Calculated properties

| Formula | Space group | Case | Theory | Remark | Result |
|---|---|---|---|---|---|
| AgNiLa2 | P2_1/m | - | r²SCAN | - | La 5d projected DOS at the Fermi level (states/eV per La atom) 1.06; La 4f projected DOS at the Fermi level (states/eV per La atom) 0.095; Ni 3d projected DOS at the Fermi level (states/eV per Ni atom) 0.31; Ag 4d projected DOS at the Fermi level (states/eV per Ag atom) 0.039 |
| hexagonal CdSe(0001)A grown on hexagonal Al5C3N(0001) | - | - | r2SCAN+rVV10 | - | work of separation 0.52 J/m^2; shortest interatomic distance across the interface 2.73 Å; potential step due to the interface dipole 0.93 eV |
| K2Np3O14Se2 | P-1 | - | r²SCAN | - | energy above the convex hull 0.0 meV per atom; energy of cohesion 5.19 eV per atom; calculated density 5.45 g/cm3; formation energy E_f calculated with spin–orbit coupling (SOC) -2.365 eV per atom |
| Cs3AsS4 | Pnma | native S interstitial | r2SCAN+rVV10 with HSE06 band edges | - | ZPL energy for electron capture by the +1 charge state 2.85 eV; reorganisation energy λ for electron capture by a centre of charge +1 0.47 eV; mean phonon energy Eph for capture of an electron by the +1 charge state 35 meV; lower-bound estimate of the Huang–Rhys parameter S for electron trapping in charge state +1 13.3; classical electron capture barrier ΔEb (initial charge +1) 3.05 eV; emission maximum assuming radiative electron capture by a center of charge +1 2.38 eV |
| Al2ZnAu2 | Pmmn | - | r²SCAN | - | Au 5d projected DOS at the Fermi level (states/eV per Au atom) 0.060; Zn 3d projected DOS at the Fermi level (states/eV per Zn atom) 0.007; Al 3p projected DOS at the Fermi level (states/eV per Al atom) 0.32 |
| Sr2PtAl | R3m | - | r²SCAN | - | near-Fermi-level density of states (DOS, window half-width ≈ 0.2 eV) 0.771 states/eV per atom; Fermi velocity averaged over the Fermi surface 4.499 10⁵ m/s |
| ScIrPtZn | Pmmm | - | r²SCAN | - | absorption cross section per unit volume of a small sphere in water from 400 to 700 nm 12 μm²/μm³; absorption cross section per unit volume of a small sphere in water from 700 to 1350 nm 3.1 μm²/μm³ |
| ZnF3 | R-3c | - | r²SCAN | - | root-mean-square displacement of zinc along the c axis at 298 K 0.078 Å; Zn RMS displacement ⊥ c at 298 K 0.084 Å; root-mean-square displacement of fluorine along the c axis at 298 K 0.123 Å; F RMS displacement ⊥ c at 298 K 0.117 Å |
| Sc3Cu2CsSe6 | C2/m | - | r²SCAN | - | bulk modulus B 47 GPa |
| Ag2CdZn3Ga2S8 | P1 | - | r²SCAN | - | phonon frequency ω of the mode with the highest Raman intensity 255 cm^-1; Raman peak area percent (strongest line) 14; Raman scattering efficiency of the most intense mode 180 ×10⁻⁹ per cm per sr; Raman scattering efficiency integrated over the whole spectrum 1200 ×10⁻⁹ per cm per sr; mean ε∞ 5.74 |
| Be2SiC2 | P-4m2 | - | r²SCAN | - | calculated density 2.87 g/cm3; E_hull (compound itself excluded from the hull) 241 meV per atom; energy of cohesion 5.55 eV per atom |
| chalcopyrite ZnGeP2 | - | small hole polaron | r²SCAN | no self-trapped carrier was found | polaron self-trapping energy 0.00 eV |
| Cu2Ba2As3 | Cmcm | - | r2SCAN+rVV10 | - | R at λ = 450 nm 39 %; R at λ = 550 nm 35 %; R at λ = 633 nm 35 %; R at λ = 650 nm 34 % |
| Al7Zn2 | P-31m | - | r²SCAN | - | Zn 3d projected DOS at the Fermi level (states/eV per Zn atom) 0.017; Al 3p projected DOS at the Fermi level (states/eV per Al atom) 0.27 |
| Sr2SbCl | I4_1/amd | - | HSE06 | - | calculated minimum vertical gap between the valence and conduction bands 1.40 eV; calculated electronic band gap Eg with SOC included 1.35 eV; calculated min. direct gap (incl. SOC) 1.36 eV |
| CoFeSi | P-62m | - | r2SCAN+SOC | - | near-Fermi-level density of states (DOS, window half-width ≈ 0.2 eV) 0.421 states/eV per atom; largest on-site spin moment 2.533 Bohr magnetons; largest magnitude of the atomic orbital moment μL 0.057 Bohr magnetons |
| Ti9Mg7N16 | P-42m | - | r²SCAN | - | modulus of rigidity 180 GPa; Young's modulus (Y) 426 GPa |
| ordered AgBr0.5I0.5 | - | nanosheet, two layers, parallel, I over a hollow | LDA | - | interlayer binding energy of the bilayer 0.175 J/m^2 |
| Al3NP2 | Imm2 | - | PBEsol | - | bulk modulus B 110 GPa |
| Ni4Pt4RuFe | P4mm | +1.5% biaxial strain in the (110) plane, other dimensions held | HSE06 | doubtful | strain-induced change in total energy -5.191 meV per atom; half-trace of the in-plane stress tensor (compression negative) 4.166 GPa |
| Rb2PtBr3Cl | Amm2 | - | r2SCAN+rVV10 | - | formation energy from the elements -1.37 eV per atom |
| AlGaBaSe4 | P4/nbm | +1.5% biaxial strain in the (001) plane, other dimensions held | MACE-MPA-0 (machine-learned potential) | without LO-TO splitting | top zone-centre optical mode 368 cm^-1 |
| 1L-MoSe2 in contact with PtTe | - | - | r2SCAN+rVV10 | - | unrelaxed work of separation W_sep 0.341 J/m^2; out-of-plane spacing between the 2D layer and the electrode 3.43 Å; WF of the contact 4.79 eV; shift of the vacuum level caused by the 2D overlayer 0.0419 eV |
| Ti4N5 | I4/m | +5.4% shear strain between [110] and [001] | LAK | - | R at 589 nm 38.00 %; n(589 nm) 3.719; optical constant k at λ = 589 nm 1.313; n(193 nm) 2.196; optical constant k at λ = 193 nm 1.895 |
| SnF4 | I4/mmm | - | r2SCAN+rVV10 | - | frequency of the highest phonon mode 726 cm^-1; highest zone-center longitudinal optical phonon frequency 726 cm^-1; phonon band center 291 cm^-1; Debye temperature from the mean lattice vibrational frequency 558 K; width of the largest phonon bandgap 184 cm^-1; E_ZPE 54.1 meV per atom |
| Zn2CdHg2Se2Te3 | P1 | P1 order with 54% unlike pairs | PET-OMAD-S (machine-learned potential) | - | volume per atom 29.4 Å³ per atom |
| NiFeSrP2 | I-4m2 | - | r²SCAN | - | nearest-neighbour bond length d(Fe–P) 2.24 Å; nearest-neighbour bond length d(Ni–P) 2.24 Å; nearest-neighbour bond length d(Sr–P) 3.23 Å |
| AuCeBaSe3 | Cmcm | - | r2SCAN+rVV10 shifted to the HSE06 gap | - | n (E ∥ a, λ = 589 nm) 2.68; nb(589 nm) 2.61; refractive index at 589 nm for light polarized along c 2.68 |
| MgO | Ibam | at 600 K | r²SCAN | - | upper cut-off frequency enclosing 50% of the integrated spectral thermal conductivity κ(ω) for 100 nm grains 166 cm^-1; upper cut-off frequency enclosing 90% of the integrated spectral thermal conductivity κ(ω) for 100 nm grains 348 cm^-1 |
| GaAuLa | P-6m2 | - | r²SCAN | - | real part of the dielectric function at 633 nm -0.72; Im(ε) at 633 nm 17 |
| CuNiSr2 | R3m | (11-20)-oriented surface, 8.3 Å film | WC | doubtful: it includes the strain energy of another functional's geometry | surface energy per unit area 0.97 J/m^2 |
| CaCo2In9 | P6/mmm | - | r²SCAN | - | formation energy from the elements -0.10 eV per atom |